Formula & Space group & Method & Result \\
\hline
vertical MoS2/HfNBr heterostructure of monolayers & - & r²SCAN+rVV10 & interlayer binding energy 15.8 meV Å⁻²; interlayer distance d 3.45 Å; interface dipole energy 0.0899 eV \\
monoclinic HgFeCl14 & #5 & r²SCAN+rVV10 & maximum integrated spin magnetization within an atomic sphere 3.10 μ_B \\